Calculated properties

amorphous Fe46B31Co13Ti10
functional: DFT (r2SCAN)
remark: a learned potential made the glass; this method failed its lab check
vibrational thermal conductivity κ_vib (300 K): 0.88 W/mK